Task: estimate the r2SCAN+D4 result for C26H16O2 in P2_1/c (P = 1.5 GPa).
Answer: hole mass (harmonic mean over directions) 1.545 m_e

Q: What does LDA give for CaZn2O3 in Immm (cell parameters taken from SrZn2O3)?
A: The hole mass (harmonic mean over directions) is 1.115 m_e.

Q: What does rev-vdW-DF2 give for LiTlBr2Cl2 in Cm (1/1 SL) (remark: doubtful)?
A: The hole mass (harmonic mean over directions) is 1.124 m_e.

Q: What does rMS-RPBEl give for GaAl5SbAs5 in Pmm2 (remark: doubtful)?
A: The hole mass (harmonic mean over directions) is 0.264 m_e.

Q: What does HSE06 give for HfGeN2O in Cc (-1.5% (001) biaxial strain) (remark: doubtful)?
A: The hole mass (harmonic mean over directions) is 2.843 m_e.

Q: What does HSE06 give for MgScAlTe4 in I-4 (-0.5% uniaxial strain along [110]) (remark: doubtful)?
A: The hole mass (harmonic mean over directions) is 0.920 m_e.

Task: estimate the GGA-PBEsol result for scandium phosphate in P2_1/c.
Answer: hole mass (harmonic mean over directions) 1.149 m_e, shear modulus (Hill average) 129.3 GPa, Young's modulus (Hill average) 323.0 GPa, Poisson's ratio (Hill average) 0.249 and longitudinal speed of sound in a polycrystal 9.594 km/s

Task: estimate the PBEsol+D3(BJ) result for MgBeZnSe3 in P3m1.
Answer: hole mass (harmonic mean over directions) 0.337 m_e

Task: estimate the optB86b-vdW result for gallium antimonate in F-43m (remark: doubtful).
Answer: hole mass (harmonic mean over directions) 2.573 m_e

Task: estimate the GLLB-SC result for carbon dioxide in R-3m.
Answer: hole mass (harmonic mean over directions) 4.273 m_e

Q: What does GGA-PBEsol give for CdGa2S2Se2 in P1 (remark: doubtful)?
A: The hole mass (harmonic mean over directions) is 0.384 m_e.

Task: estimate the r2SCAN+D3(BJ) result for Hf3TiS4Se4 in Pm.
Answer: hole mass (harmonic mean over directions) 0.663 m_e

Task: estimate the GGA-PBEsol result for Sr2SbBr in I4_1/amd.
Answer: hole mass (harmonic mean over directions) 0.337 m_e, shear modulus (Hill average) 17.49 GPa, Young's modulus (Hill average) 43.32 GPa, elastic constant C11 80.13 GPa, elastic constant C12 10.21 GPa and elastic constant C13 9.64 GPa

Task: estimate the LDA result for Pb4SSe3 in R3m.
Answer: hole mass (harmonic mean over directions) 0.485 m_e

Task: estimate the GGA-PBEsol result for CsCdIrCl6 in P312 (on the lattice of CsMgIrCl6) (remark: doubtful).
Answer: hole mass (harmonic mean over directions) 2.813 m_e

Q: What does TASK give for Zn2MoO4 in C2/c (+2.4% [010] uniaxial strain)?
A: The hole mass (harmonic mean over directions) is 0.437 m_e.